## CrMnS₄ (space group P2/m, monoclinic)
r2SCAN+rVV10 results
M_tot (monolayer): 5.15 μB per formula unit
overall nucleus-to-nucleus thickness of the 2D sheet: 2.74 Å
bulk interlayer spacing: 5.63 Å
minimum interatomic separation between neighbouring layers: 3.52 Å